r²SCAN predicts that NaCl-type vanadium monohydride has a volume of the unit cell (8 atoms) of 60.51 Å³. r²SCAN predicts that Hg<sub>5</sub>CdS<sub>2</sub>Se<sub>4</sub> (P1) has a volume of the unit cell of 338.5 Å³ and a number of formula units Z of 1.